Experiment gives SiC (phase not stated) a density of 3.21 g/cm³ (300 K). Experiment gives SiC (zinc blende, F-43m) a cohesive energy of 1185 kJ/mol. 19H-SiC (P3m1) was studied in r2SCAN, where its energy above hull (E_hull) equals 0.0 meV/atom, its crystal binding energy relative to isolated atoms equals 6.44 eV per atom and its D_calc equals 3.22 g cm⁻³.
Within r2SCAN, Na3AsS4 (I-43m) is found to have an energy above hull (E_hull) of 0.0 meV/atom, a crystal binding energy relative to isolated atoms of 3.16 eV per atom and a D_calc of 2.59 g cm⁻³.
Li3CeBi2S6 (C2/m) was studied in r2SCAN, where its energy above hull (E_hull) equals 8 meV/atom, its crystal binding energy relative to isolated atoms equals 3.84 eV per atom and its D_calc equals 4.86 g cm⁻³.
CoTcF6 (R-3) was studied in r2SCAN+U, where its energy above hull (E_hull) equals 0.0 meV/atom and its D_calc equals 4.29 g cm⁻³.
Within r2SCAN+rVV10, Ba2LaAg5Se6 (C2/m) is found to have an energy above hull (E_hull) of 0.0 meV/atom, a crystal binding energy relative to isolated atoms of 4.12 eV per atom and a D_calc of 6.52 g cm⁻³.
Cs6K3AlBi4 (P63/mmc) was studied in r2SCAN+rVV10, where its energy above hull (E_hull) equals 0.0 meV/atom, its crystal binding energy relative to isolated atoms equals 2.09 eV per atom, its D_calc equals 4.74 g cm⁻³ and its heat of formation with spin-orbit effects included equals -0.559 eV per atom.
Within r2SCAN+rVV10, Cs6H3Br2Cl (C2/m) is found to have an energy above hull (E_hull) of 38 meV/atom, a crystal binding energy relative to isolated atoms of 2.52 eV per atom and a D_calc of 3.62 g cm⁻³.
In the lab, La6CoGe2S14 (hexagonal, P63) shows a density of 4.607 g/cm³ (calculated from X-ray cell). La6CoGe2S14 (P3) was studied in r2SCAN, where its energy above hull (E_hull) equals 0.0 meV/atom, its crystal binding energy relative to isolated atoms equals 5.20 eV per atom and its D_calc equals 4.55 g cm⁻³.
C15H16N5O3 (P-1) was studied in r2SCAN+rVV10, where its energy above hull (E_hull) equals 259 meV/atom, its crystal binding energy relative to isolated atoms equals 4.89 eV per atom and its D_calc equals 1.50 g cm⁻³.
Within r2SCAN, Ba2AgO2F (R-3m) is found to have an energy above hull (E_hull) of 50 meV/atom, a crystal binding energy relative to isolated atoms of 4.73 eV per atom and a D_calc of 5.32 g cm⁻³.
Within r2SCAN+rVV10, Cs3TbY2S6 (C2/m) (remark: 4f levels left out) is found to have an energy above hull (E_hull) of 3 meV/atom and a D_calc of 4.47 g cm⁻³.
Rb3LiTh2Te6 (C2/m) was studied in r2SCAN+rVV10, where its energy above hull (E_hull) equals 11 meV/atom, its crystal binding energy relative to isolated atoms equals 4.07 eV per atom, its D_calc equals 5.38 g cm⁻³ and its heat of formation with spin-orbit effects included equals -1.415 eV per atom.
RbGdW2O8 (C2/c) was studied in r2SCAN, where its energy above hull (E_hull) equals 0.0 meV/atom, its crystal binding energy relative to isolated atoms equals 6.37 eV per atom, its D_calc equals 7.51 g cm⁻³ and its heat of formation with spin-orbit effects included equals -2.743 eV per atom.
Within r2SCAN+rVV10, EuYAuTe3 (Cmcm) is found to have an energy above hull (E_hull) of 14 meV/atom, a crystal binding energy relative to isolated atoms of 4.37 eV per atom, a D_calc of 7.72 g cm⁻³ and a heat of formation with spin-orbit effects included of -1.348 eV per atom.
Within r2SCAN+rVV10, MnF5 (P21) is found to have an energy above hull (E_hull) of 11 meV/atom, a crystal binding energy relative to isolated atoms of 3.50 eV per atom and a D_calc of 3.37 g cm⁻³.
Rb2SrPu2O7 (I4/mmm) was studied in r2SCAN, where its energy above hull (E_hull) equals 25 meV/atom, its crystal binding energy relative to isolated atoms equals 5.28 eV per atom and its D_calc equals 6.81 g cm⁻³.
Cs2NpI4Cl2 (C2/m) was studied in r2SCAN+U, where its energy above hull (E_hull) equals 23 meV/atom and its D_calc equals 4.59 g cm⁻³.
CsSb4O6Cl (P6/mmm) was studied in r2SCAN+rVV10, where its energy above hull (E_hull) equals 76 meV/atom, its crystal binding energy relative to isolated atoms equals 4.05 eV per atom, its D_calc equals 4.59 g cm⁻³ and its heat of formation with spin-orbit effects included equals -1.512 eV per atom.
When CuF2 (P21/c) is measured, the density is 4.85 g/cm³. CuF2 (C2/m) was studied in r2SCAN+U, where its energy above hull (E_hull) equals 26 meV/atom and its D_calc equals 4.91 g cm⁻³.
CdSb2 (Pna21) was studied in r2SCAN+rVV10, where its energy above hull (E_hull) equals 38 meV/atom, its crystal binding energy relative to isolated atoms equals 2.32 eV per atom, its D_calc equals 5.58 g cm⁻³ and its heat of formation with spin-orbit effects included equals -0.016 eV per atom.
Within r2SCAN+U, PaV(PO4)2 (P-3m1) is found to have an energy above hull (E_hull) of 58 meV/atom, a D_calc of 5.13 g cm⁻³ and a heat of formation with spin-orbit effects included of -2.830 eV per atom.
Within r2SCAN+U, Sr2LaWO6 (P-1) is found to have an energy above hull (E_hull) of 84 meV/atom and a D_calc of 6.57 g cm⁻³.
Within r2SCAN+U, KNiH9C2O10 (P-1) is found to have an energy above hull (E_hull) of 0.0 meV/atom and a D_calc of 2.35 g cm⁻³.
Within r2SCAN+rVV10, C13H11N3O7 (P21) is found to have an energy above hull (E_hull) of 389 meV/atom, a crystal binding energy relative to isolated atoms of 4.97 eV per atom and a D_calc of 1.66 g cm⁻³.
Ca3CdN (Pm-3m) was studied in r2SCAN, where its energy above hull (E_hull) equals 7 meV/atom, its crystal binding energy relative to isolated atoms equals 3.11 eV per atom and its D_calc equals 3.43 g cm⁻³.
Within r2SCAN+rVV10, Cs3Ca2PbI9 (P-3m1) is found to have an energy above hull (E_hull) of 47 meV/atom, a crystal binding energy relative to isolated atoms of 3.12 eV per atom, a D_calc of 4.31 g cm⁻³ and a heat of formation with spin-orbit effects included of -1.560 eV per atom.
Within r2SCAN+rVV10, C24H22N8O8Zn (P-1) is found to have an energy above hull (E_hull) of 301 meV/atom, a crystal binding energy relative to isolated atoms of 4.96 eV per atom and a D_calc of 1.74 g cm⁻³.
Within r2SCAN+U, CsCoAcF6 (Imma) is found to have an energy above hull (E_hull) of 82 meV/atom, a D_calc of 5.35 g cm⁻³ and a heat of formation with spin-orbit effects included of -3.430 eV per atom.
Within r2SCAN+rVV10, C8H7F3O6PbS (P-1) is found to have an energy above hull (E_hull) of 268 meV/atom, a crystal binding energy relative to isolated atoms of 4.78 eV per atom, a D_calc of 2.87 g cm⁻³ and a heat of formation with spin-orbit effects included of -0.767 eV per atom.
LiSrCeS3 (Pnma) was studied in r2SCAN, where its energy above hull (E_hull) equals 0.0 meV/atom, its crystal binding energy relative to isolated atoms equals 4.92 eV per atom and its D_calc equals 4.07 g cm⁻³.
GaSe2 (P-1) was studied in r2SCAN+rVV10, where its energy above hull (E_hull) equals 99 meV/atom, its crystal binding energy relative to isolated atoms equals 3.29 eV per atom and its D_calc equals 4.93 g cm⁻³.
MnV3O8 (C2) was studied in r2SCAN+U, where its energy above hull (E_hull) equals 90 meV/atom and its D_calc equals 2.03 g cm⁻³.